[r2SCAN meta-GGA] LiHf2N3 (No. 71): magnetic moment per formula unit = 0.00 μB